DFT results

formula	space group	method	M_tot [μB per formula unit]
Cu2Cr2PAs	P4mm	DFT-PBEsol	0.17